Computed values

## CsMgP (P4/nmm)
r2SCAN+rVV10 results
shortest Mg–P bond length: 2.64 Å
shortest Cs–P bond length: 3.59 Å

## VPt₆Ag (P4/mmm)
DFT (r2SCAN) results
nearest-neighbour Pt–Pt distance: 2.71 Å
shortest V–Pt bond length: 2.71 Å
shortest Pt–Ag bond length: 2.78 Å

## CeBr₂Cl₂ (P2/c)
r2SCAN+rVV10 results
shortest Ce–Br bond length: 2.65 Å
shortest Ce–Cl bond length: 2.71 Å

## YScCu₃ (Cmcm)
DFT (r2SCAN) results
nearest-neighbour Cu–Cu distance: 2.42 Å
shortest Sc–Cu bond length: 2.70 Å
shortest Y–Cu bond length: 2.98 Å

## Y₂CoRhAl₄ (Amm2)
DFT (r2SCAN) results
shortest Co–Al bond length: 2.43 Å
shortest Rh–Al bond length: 2.55 Å
shortest Y–Co bond length: 2.77 Å
shortest Y–Rh bond length: 2.80 Å

## NaSr₂CeS₄ (P2/m)
r2SCAN+rVV10 results
shortest Ce–S bond length: 2.84 Å
shortest Na–S bond length: 2.90 Å
shortest Sr–S bond length: 2.95 Å

## CeIrIn₂ (Cmcm)
DFT (r2SCAN) results
shortest Ce–Ir bond length: 2.82 Å
shortest Ir–In bond length: 2.82 Å

## Cs₂SrCd₂Te₄ (C2/m)
r2SCAN+rVV10 results
shortest Cd–Te bond length: 2.77 Å
shortest Sr–Te bond length: 3.30 Å
shortest Cs–Te bond length: 3.86 Å

## Ba₂Mg₂Zn₁₅ (R3̄m)
DFT (r2SCAN) results
nearest-neighbour Zn–Zn distance: 2.64 Å
nearest-neighbour Mg–Mg distance: 2.82 Å
shortest Ba–Mg bond length: 3.31 Å

## TiV₄W₃ (P4/mmm)
DFT (r2SCAN) results
shortest V–W bond length: 2.65 Å
shortest Ti–V bond length: 2.68 Å

## Y₃Pd₃Al₈ (C2/m)
DFT (r2SCAN) results
shortest Pd–Al bond length: 2.53 Å
shortest Y–Al bond length: 3.00 Å

## YPd₂Au₈ (C2/m)
DFT (r2SCAN) results
shortest Pd–Au bond length: 2.84 Å
nearest-neighbour Au–Au distance: 2.86 Å
shortest Y–Au bond length: 2.97 Å

## Ac₂PtN₂ (I4/mmm)
DFT (r2SCAN) results
shortest Pt–N bond length: 2.13 Å
shortest Ac–N bond length: 2.47 Å

## Zr₄MoAl₃ (P4/mmm)
DFT (r2SCAN) results
shortest Zr–Mo bond length: 2.90 Å
shortest Zr–Al bond length: 2.91 Å

## LiTlPb₂I₆ (R3)
r2SCAN+rVV10 results
shortest Li–I bond length: 3.01 Å
shortest Pb–I bond length: 3.17 Å
shortest Tl–I bond length: 3.36 Å

## CePdP (P6₃/mmc)
DFT (r2SCAN) results
shortest Pd–P bond length: 2.45 Å
shortest Ce–P bond length: 3.14 Å

## Heusler Rh₂HfAl
DFT (r2SCAN) results
shortest Rh–Al bond length: 2.71 Å
shortest Rh–Hf bond length: 2.71 Å

## antiperovskite Mn₃RhN
DFT (r2SCAN) results
shortest Mn–N bond length: 1.96 Å
shortest Mn–Rh bond length: 2.78 Å

## CrRh₄Zn₃ (P4/mmm)
DFT (r2SCAN) results
shortest Cr–Rh bond length: 2.58 Å
shortest Rh–Zn bond length: 2.58 Å

## Ac3Al5SnO14 (P321)
DFT (r2SCAN) results
shortest Al–O bond length: 1.73 Å
shortest Sn–O bond length: 2.06 Å
shortest Ac–O bond length: 2.52 Å

## TiVRhGa (F4̄3m)
DFT (r2SCAN) results
shortest Ti–Rh bond length: 2.66 Å
shortest Ti–V bond length: 2.66 Å
shortest V–Ga bond length: 2.66 Å

## KGdP₂O₇·2H₂O (P2₁/c)
DFT (r2SCAN) results
shortest H–O bond length: 0.97 Å
shortest P–O bond length: 1.51 Å
shortest Gd–O bond length: 2.28 Å
shortest K–O bond length: 2.70 Å

## Ta14W (P42/mnm)
DFT (r2SCAN) results
nearest-neighbour Ta–Ta distance: 2.65 Å
shortest Ta–W bond length: 2.72 Å

## Ca₃Ce₂NpN₆ (C2/m)
DFT (r2SCAN) results
shortest Np–N bond length: 2.38 Å
shortest Ce–N bond length: 2.42 Å
shortest Ca–N bond length: 2.58 Å